First-principles data

chalcopyrite MgGeP2, sheared by +2.25% between the [100] and [001] axes by PBEsol+D3(BJ) → softest optical mode frequency at q = 0 (negative if unstable) 92.12 1/cm